{"compound": "scheelite-type AgReO4", "method": "r2SCAN+rVV10", "unit cell volume [Å³]": 323.0, "number of atoms in the cell": 24, "volume per atom [Å³]": 13.46}
{"compound": "K2Cu3CdSe4", "space_group": "P42/mcm", "method": "r2SCAN meta-GGA", "unit cell volume (20 atoms) [Å³]": 460.8}
{"compound": "rock-salt GeS", "method": "r2SCAN meta-GGA", "unit cell volume (8 atoms) [Å³]": 155.7}
{"compound": "CuAl5Se8", "space_group": "F-43m", "method": "r2SCAN meta-GGA", "unit cell volume (Z = 4) [Å³]": 1170}
{"compound": "olivine-type Cd2GeO4", "space_group": "Pnma", "method": "PBE0", "unit cell volume [Å³]": 386.1, "number of formula units Z": 4}
{"compound": "LiVO3", "space_group": "R-3", "method": "SCAN", "unit cell volume (hexagonal axes, 30 atoms) [Å³]": 288.7, "volume per atom [Å³]": 9.624}
{"compound": "V4Au2CN", "space_group": "P-3m1", "method": "HSE06 hybrid DFT", "unit cell volume (8 atoms) [Å³]": 96.84}
{"compound": "InMoF6", "space_group": "R-3", "method": "r2SCAN meta-GGA", "unit cell volume (hexagonal axes) [Å³]": 345.4, "number of formula units Z": 3, "volume per atom [Å³]": 14.39}
{"compound": "MgCo6Ge3Si3", "space_group": "P-6m2", "method": "GGA-PBE", "unit cell volume [Å³]": 162.7, "number of atoms in the cell": 13, "volume per atom [Å³]": 12.52}
{"compound": "CaLaTi2O6", "space_group": "Pmn21", "method": "r2SCAN meta-GGA", "unit cell volume [Å³]": 235.4, "number of formula units Z": 2, "volume per atom [Å³]": 11.77}
{"compound": "Ga3As2Se", "space_group": "P-3m1", "method": "GGA-PBEsol", "unit cell volume (Z = 1) [Å³]": 114.5}
{"compound": "MgZn4S3Se2", "space_group": "Imm2", "method": "r2SCAN meta-GGA", "unit cell volume (20 atoms) [Å³]": 428.3}
{"compound": "Li2ScHO2", "space_group": "P-3m1", "method": "r2SCAN meta-GGA", "unit cell volume (Z = 1) [Å³]": 59.04}
{"compound": "PbSb2O6-type CaSb2O6", "method": "PET-OMat-S (machine-learned potential)", "unit cell volume (Z = 1) [Å³]": 125.0}
{"compound": "Mg2Ag3In", "space_group": "P-3m1", "method": "GGA-PBEsol", "unit cell volume (6 atoms) [Å³]": 108.6}
{"compound": "AlS", "space_group": "Pnnm", "method": "r2SCAN meta-GGA", "unit cell volume [Å³]": 185.4, "number of atoms in the cell": 8}
{"compound": "ZrPt2Si2", "space_group": "P4/nmm", "method": "PET-OMat-S (machine-learned potential)", "unit cell volume [Å³]": 163.5, "number of formula units Z": 2, "volume per atom [Å³]": 16.35}
{"compound": "chalcopyrite AgGaSe2", "space_group": "I-42d", "method": "r2SCAN meta-GGA", "unit cell volume (Z = 4) [Å³]": 397.7}
{"compound": "Hf4CN", "space_group": "R-3m", "method": "r2SCAN meta-GGA", "unit cell volume (hexagonal axes, Z = 3) [Å³]": 286.0}
{"compound": "NiCu2Al3", "space_group": "P4/mmm", "method": "r2SCAN meta-GGA", "unit cell volume (Z = 1) [Å³]": 74.86}
{"compound": "Rb2NiRh3F12", "space_group": "R-3m", "method": "r2SCAN+U", "unit cell volume (hexagonal axes) [Å³]": 841.9, "number of atoms in the cell": 54}
{"compound": "rhombohedral CsGeBr3", "space_group": "R3m", "method": "r2SCAN meta-GGA", "unit cell volume (hexagonal axes) [Å³]": 545.8, "number of atoms in the cell": 15}
{"compound": "RbLiPdCl6", "space_group": "P312", "method": "r2SCAN+rVV10", "unit cell volume [Å³]": 247.2, "number of atoms in the cell": 9}
{"compound": "PbZr3O2", "space_group": "P63/mmc", "method": "r2SCAN+rVV10", "unit cell volume (Z = 2) [Å³]": 189.2}